Calculated properties

[r2SCAN] VPd8Zn2 (space group C2/m): magnetization M = 0.00 Bohr magnetons per atom
[r2SCAN+rVV10] TiSbSe4 (space group C2/m): interlayer d-spacing of the bulk = 6.09 Å, min. interlayer contact length = 3.58 Å
[r2SCAN+U] Bi2MnFeO6 (space group P1): shear modulus G = 51.6 GPa, Young's modulus E = 132 GPa, Poisson ratio = 0.28, crystallographic density Dx = 8.24 g/cc, bulk modulus B = 91.1 GPa, universal elastic anisotropy index = 1.1
[r2SCAN with HSE06 band edges] ScRh3 on AlN(0001) (remark: this method failed its lab check): φBn = 3.09 eV, φBp = 2.52 eV
[HSE06] theta-Al2O3, pair made of a N dopant on an O site and a missing Al atom (remark: N_O–v_Al can rearrange into a lower defect): binding energy for (N_O–v_Al)⁺ formed from N_O⁺ + v_Al⁰ (positive means attraction) = 4.46 eV, binding energy for (N_O–v_Al)⁰ formed from N_O⁺ + v_Al⁻ (positive means attraction) = 3.18 eV, binding energy for (N_O–v_Al)²⁻ formed from N_O⁰ + v_Al²⁻ (positive means attraction) = 1.04 eV
[r2SCAN+rVV10] ordered W0.5Mo0.5Te1.5Se0.5 (space group P3m1): K/G = 1.32, speed of longitudinal sound waves = 3.20 km/s, transverse wave speed cT = 1.97 km/s, average speed of sound = 2.17 km/s, T_Debye = 223 K, minimum lattice thermal conductivity = 0.47 W/m·K
[HSE06 with spin–orbit coupling] interface of CdMgS (12.5% Cd) with GeSn (9.375% Sn), strained to GaAs (110): Ev(Cd0.125Mg0.875S) - Ev(Ge0.90625Sn0.09375) = -3.182 eV, calculated band gap of Cd0.125Mg0.875S = 4.055 eV, calculated band gap of Ge0.90625Sn0.09375 = 0.366 eV
[HSE06] LiGdNiPb (space group F-43m): calculated Eg^dir = 1.11 eV
[r2SCAN] Y2RuIrGe2 (space group Pmc21): (ρλ)_max (worst transport axis) = 54.3 ×10⁻¹⁶ Ω m²
[r2SCAN] YbMgH4 (space group Cmc2_1): electron effective mass = 1.10 m_e
[MACE-MPA-0 (machine-learned potential)] Cd3SbBr3 (space group Pm), on the lattice of Cd3SbI3: Voigt–Reuss–Hill shear modulus = 4.06 GPa, E_Hill = 10.37 GPa, νH = 0.277, polycrystalline P-wave velocity = 1.859 km/s, vt (polycrystal) = 1.032 km/s, θD from elastic constants = 97.31 K
[r2SCAN] Sr2Bi2O5 (space group Pnma), for T = 300 K: κph ∥ a = 1.8 W/m·K, b-axis lattice thermal conductivity = 3.3 W/m·K, κL,c = 3.8 W/m·K
[r2SCAN with HSE06 band edges] wurtzite-stannite Cu2ZnSnS4, Sn-on-Zn antisite defect (remark: further charges may be stable): double donor level (2+/+) above Ev = 0.48 eV, double donor level (2+/+) below Ec = 0.74 eV, donor level (+/0) above Ev = 0.69 eV, donor level (+/0) below Ec = 0.53 eV
[r2SCAN] Ti12Zn3Sn (space group Pmmm): 3d-projected electron count per Ti site in the occupied bands = 3.0, titanium 3d band centre (filled states only, Fermi level at zero) = -1.22 eV, 3d-projected electron count per Zn site in the occupied bands = 9.9, zinc 3d band centre (filled states only, Fermi level at zero) = -7.13 eV, 5s-projected electron count per Sn site in the occupied bands = 1.3, tin 5s band centre (filled states only, Fermi level at zero) = -8.51 eV
[r2SCAN] MgZrPt2 (space group Fm-3m), (100) face, half a plane of Pt termination above MgZr: workfunction = 4.44 eV
[PBEsol] NiPdGe2 (space group P2_1/m): atomic volume = 14.1 Å3/atom
[r2SCAN] LaY2ScP4 (space group P2/m): second-order elastic constant C46 = 16.1 GPa
[HSE06] Co2MoSi3 (space group P-4m2): atomic volume = 13.2 Å3/atom
[r2SCAN] LaBi (space group Pm-3m): atomic volume = 33.2 Å3/atom
[r2SCAN] Mg2TaN3 (space group C2/c), (100) face, MgN termination above TaN: perpendicular relaxation of the outermost nitrogen atoms away from the slab's central plane = -0.11 Å, perpendicular relaxation of the outermost magnesium atoms away from the slab's central plane = -0.30 Å
[rev-vdW-DF2] TaMoTe4 (space group Amm2): atomic volume = 26.1 Å3/atom
[HSE06] ordered YZn2Ga0.5Al1.5 (space group P-4m2), neutral missing Y atom, 30-atom simulation cell: density of states N(E) averaged over approximately EF ± 0.4 eV = 0.270 states/eV per atom
[r2SCAN+rVV10] C3H3N3O2 (space group P21/c) (remark: without LO-TO splitting): maximum zone-center phonon frequency (no LO-TO splitting) = 3278 1/cm
[r2SCAN+rVV10] C10H8AgCuN5O8 (space group P-1): formation enthalpy = -0.35 eV atom⁻¹